Computed values

molybdenum gallium germanide Mo₆GaGe (Pm-3); DFT-r2SCAN; density of states at the Fermi energy: 0.50 per eV per atom